First-principles data

With PET-OMAD-S+D3(BJ) (machine-learned potential), we obtain for SnMgO2 (#99) a unit cell volume of 62.83 Å³, a number of atoms in the cell of 4 and a volume per atom of 15.71 Å³.

With MACE-MPA-0 (machine-learned potential), we obtain for In2Ga2Al2AsSb5 (#1) a unit cell volume of 367.3 Å³ and a number of formula units Z of 1.

Calculations on CaTa2O6 (#136) with PBEsol yield a unit cell volume (18 atoms) of 225.9 Å³.

Calculations on InScCu2O2Te2 (#99) with PBEsol yield a unit cell volume of 138.6 Å³ and a number of atoms in the cell of 8.

With PET-MAD-S 1.6 (machine-learned potential), we obtain for PoAlGaTe4 (#82) a unit cell volume (Z = 2) of 468.0 Å³.

With PBEsol, we obtain for Cu2HgSnS4 (#39) a unit cell volume of 673.9 Å³ and a number of atoms in the cell of 32.

With EAM (force field), we obtain for Ag2Cu2Al (#160) a unit cell volume (hexagonal axes) of 227.2 Å³, a number of atoms in the cell of 15 and a volume per atom of 15.15 Å³.

Calculations on Zn3Y6Al2In (#71) with r²SCAN yield a unit cell volume of 567.7 Å³ and a number of atoms in the cell of 24.

Calculations on ScAlO3 perovskite (#62) with r²SCAN yield a unit cell volume (20 atoms) of 185.6 Å³.

Calculations on Cs2UO4 (#139) with r²SCANh yield a unit cell volume of 287.9 Å³ and a number of formula units Z of 2.

Calculations on Hf2CuPd (#225) with HISS yield a unit cell volume (16 atoms) of 284.2 Å³.

With LDA, we obtain for chalcopyrite AgGaSe2 (I-42d) a unit cell volume of 378.0 Å³ and a number of formula units Z of 4.

Calculations on LaAuCo2 (R3m) with r²SCAN yield a unit cell volume (hexagonal axes) of 236.0 Å³ and a number of atoms in the cell of 12.

With PBEsol, we obtain for WGeSi (Fmm2) a unit cell volume (36 atoms) of 508.5 Å³.

With rev-vdW-DF2, we obtain for Ti2Pt (#139) a unit cell volume (Z = 2) of 95.09 Å³ and a volume per atom of 15.85 Å³.

With r²SCAN, we obtain for RbMn2(PO4)2 (#2) a unit cell volume of 181.1 Å³ and a number of atoms in the cell of 13.

With PBE0, we obtain for Ac2Zr3O9 (#51) a unit cell volume of 837.8 Å³, a number of formula units Z of 4 and a volume per atom of 14.96 Å³.

Calculations on D019 WIr3 with r²SCAN yield a unit cell volume (8 atoms) of 116.2 Å³.

With r²SCAN, we obtain for BaLaSbO5 (#2) a unit cell volume (16 atoms) of 261.0 Å³.

Calculations on Mn5Ni (#189) with r²SCAN yield a unit cell volume (Z = 1) of 62.09 Å³.

With PBE, we obtain for calcite-type GaBO3 a unit cell volume (hexagonal axes, Z = 6) of 270.3 Å³.

With HSE06, we obtain for Tl2RbAsF6 (#225) a unit cell volume (40 atoms) of 823.9 Å³.

Calculations on LiSrPtSb (F-43m) with r²SCAN yield a unit cell volume of 336.6 Å³ and a number of formula units Z of 4.

With r²SCAN, we obtain for Cs3Rb2AuBi2 (#166) a unit cell volume (hexagonal axes) of 1091 Å³, a number of atoms in the cell of 24 and a volume per atom of 45.48 Å³.